DFT results

monoclinic HfO<sub>2</sub>, zirconium-carbon pair (Zr<sub>Hf</sub>–C<sub>O</sub>) | DFT-r2SCAN | lowest energy found relative to the nearest pair (charge -2, 3.84 Å apart) 0.09 eV | lowest energy found relative to the nearest pair (charge -2, 4.02 Å apart) 0.10 eV | lowest energy found relative to the nearest pair (charge -2, 4.24 Å apart) 0.10 eV | lowest energy found relative to the nearest pair (charge -2, 4.36 Å apart) 0.10 eV | lowest energy found relative to the nearest pair (charge -2, 4.45 Å apart) 0.10 eV | lowest energy found relative to the nearest pair (charge -2, 4.49 Å apart) 0.10 eV